Simulation summary

compound, symmetry, case, functional, result
FeGa5, "I4/mcm, no. 140", "neutral gallium vacancy (V_Ga), site 16l at 0.15 0.65 0.15, Ga-rich", r2SCAN, formation energy before relaxation 1.03 eV; change in total magnetic moment -0.4 Bohr magnetons
GaAlN2, Pmc21, "neutral Ga vacancy, Ga-rich", r2SCAN, formation energy before relaxation 8.06 eV; change in total magnetic moment 3 Bohr magnetons
Y4ScRu5, "P4/mmm, no. 123", "neutral yttrium vacancy (V_Y), site 2g at 0 0 0.19, Y-rich", r2SCAN, formation energy before relaxation 5.20 eV
Chevrel-phase Mo3Te4, -, "neutral molybdenum vacancy (V_Mo), Mo-rich", r2SCAN, formation energy before relaxation 2.44 eV; change in total magnetic moment 0.0 Bohr magnetons